Simulation summary

According to PET-MAD-S 1.6 (machine-learned potential), tetragonal AuGa2LaPt [P4/nmm] has a lowest zone-centre optic mode frequency (negative when imaginary) of 39.51 cm-1.
According to DFT (PBEsol), monoclinic C3Ge2Si3 [Pm] has a lowest zone-centre optic mode frequency (negative when imaginary) of 112.0 cm-1.